First-principles data

Formula; Space group; System; Method; Remark; Result
GaPt₄Si₃; Pm; -; r2SCAN; -; "elastic stiffness C44 100 GPa; elastic stiffness C55 103 GPa; elastic stiffness C66 65.9 GPa; elastic stiffness C15 6.5 GPa; elastic stiffness C25 2.5 GPa; elastic stiffness C35 -5.5 GPa"
V3Cu2; I4/mmm; -; PET-MAD-S 1.6 (machine-learned potential); -; K0 164 GPa
Zr₅S₂; P1̄; point defect Hᵢ⁰, 28 atoms per supercell; r2SCAN; -; density of states within about 0.4 eV of the Fermi energy 0.618 states/eV per atom
ZnAsF₇; Imma; holes in the valence band; r²SCAN+SOC; -; "S (300 K, doping 1e+18 cm⁻³) 640 uV/K; S (300 K, doping 1e+19 cm⁻³) 442 uV/K; S (300 K, doping 1e+20 cm⁻³) 251 uV/K; S (300 K, doping 1e+21 cm⁻³) 96 uV/K"
AlScSr₂S₅; Cmc2₁; -; r2SCAN; -; "Frohlich constant for electrons 2.10; binding energy of the electron polaron 74 meV; m*_pol (electron) 1.0 m_0; Fröhlich electron-phonon coupling parameter for holes 2.78; polaronic binding energy of a hole 100 meV"
GaTi₅As₂; I4/mcm; -; r2SCAN; -; "Ti-3d N(EF) per eV per Ti atom 0.75; Ga-4s N(EF) per eV per Ga atom 0.005; Ga-4p N(EF) per eV per Ga atom 0.098; As-4s N(EF) per eV per As atom 0.005; As-4p N(EF) per eV per As atom 0.041"
P42/mnm MgF2(100) on C2/m AlNbO4(20-1); -; -; r²SCAN+rVV10; -; "W_sep 0.493 J/m2; shortest interfacial contact distance 2.08 Å; interfacial dipole shift 0.632 eV"
IrCs₂Cl₄Br₂; I4/mmm; -; r²SCAN+SOC; doubtful; "largest on-site spin moment 0.244 Bohr magnetons; largest magnitude of the atomic orbital moment μL 0.389 Bohr magnetons"